Simulation summary

When a (101)-oriented surface of reidite (zirconium orthosilicate) (O-terminated, with Si, O, O and ZrO beneath, from the bulk band edges) is calculated with hybrid DFT (HSE06), the VBM depth below vacuum is 9.2 eV. We ran r2SCAN+rVV10 on C$_{16}$H$_{8}$S$_{3}$ in Pmn2$_{1}$, no. 31 and found that its K/G is 2.17, its v$_{l}$ is 3.67 km s⁻¹, its shear wave velocity is 1.96 km s⁻¹, its average sound velocity is 2.19 km s⁻¹, its characteristic Debye temperature Θ is 293 K and its amorphous limit of the lattice thermal conductivity is 0.85 W/m·K. When SrYSe$_{2}$ (strontium yttrium selenide) in R$\bar{3}$m, no. 166 is calculated with r2SCAN+rVV10, the product of resistivity and electron mean free path along the least favourable axis is 25.5 ×10⁻¹⁶ Ω m². We ran DFT (r2SCAN) on Sc$_{3}$Zr$_{2}$ intermetallic in R$\bar{3}$m, no. 166 and found that its net magnetic moment μ is 0.0 μ_B/atom. When a (100)-oriented surface of niobium tetratelluride in P4/ncc, no. 130 (terminated by 2 Te, with Te beneath) is calculated with r2SCAN+rVV10, the out-of-plane displacement of outer tellurium atoms (positive away from the slab centre) is -0.07 angstrom. When Rb3LiMn2Br8 in P-3m1 is calculated with r2SCAN+U+rVV10, the average Bader volume of Rb is 30.6 Å^3, the average Bader volume of Li is 3.9 Å^3, the average Bader volume of Mn is 14.7 Å^3 and the average Bader volume of Br is 42.7 Å^3. When Y$_{3}$CoBi intermetallic in P2$_{1}$/m, no. 11 is calculated with r2SCAN+rVV10, the calculated electronic band gap is 0.0 eV. We ran DFT (r2SCAN) on Zn4SeS3 in P-43m (at 600 K) and found that its phonon frequency below which 50% of the heat is carried is 45 cm-1 and its phonon frequency below which 90% of the heat is carried is 86 cm-1. When LaTi4S8 in R-3m is calculated with DFT (r2SCAN), the main component V$_{zz}$ of the EFG tensor at La is -9.65 ×10²¹ V/m², the asymmetry parameter of the electric field gradient at La is 0.00, the magnitude of C$_{Q}$(La) is 48.1 MHz and the position of the highest-frequency peak in the lanthanum NQR spectrum is 10.3 MHz. When Sr$_{4}$Zr$_{3}$TiO$_{12}$ (strontium zirconium titanium oxide) in P$\bar{1}$, no. 2 is calculated with DFT (r2SCAN), the Fröhlich polaron constant α of conduction electrons is 3.20, the binding energy of the electron polaron is 238 meV and the average longitudinal optical (LO) phonon energy is 72 meV. When Y$_{3}$Co$_{3}$Si$_{7}$ (yttrium cobalt silicide) in Amm2, no. 38 is calculated with DFT (r2SCAN), the elastic modulus c$_{11}$ is 211 GPa, the elastic modulus c$_{12}$ is 76.3 GPa, the elastic modulus c$_{13}$ is 89.3 GPa, the elastic modulus c$_{22}$ is 227 GPa, the elastic modulus c$_{23}$ is 98.3 GPa and the elastic modulus c$_{33}$ is 239 GPa. When C$_{22}$H$_{40}$N$_{4}$ in P$\bar{1}$, no. 2 is calculated with r2SCAN+rVV10, the E above hull is 94 meV atom⁻¹, the energy of cohesion is 4.41 eV/atom and the crystal density is 1.17 g/cc. We ran DFT (r2SCAN) on Ca4H3F5 in P-43m (remark: doubtful) and found that its conduction-band effective mass is 4.19 m_e. When ordered ZnSe$_{0.5}$Te$_{0.5}$ in R3m, no. 160 (R3m order with 12% unlike pairs) is calculated with hybrid DFT (HSE06), the volume per atom is 26 Å³/atom. We ran DFT (r2SCAN) on MnCo$_{7}$As$_{23}$S in P1, no. 1 and found that its volume per atom is 17 Å³/atom. When BaBiCuF$_{7}$ (barium bismuth copper fluoride) in P2$_{1}$/c, no. 14 is calculated with DFT (r2SCAN), the largest atomic magnetic moment is 0.75 Bohr magnetons, the saturation magnetization is 0.00 T and the energy of the lowest non-ferromagnetic order relative to the ferromagnetic state is -1 meV per magnetic atom.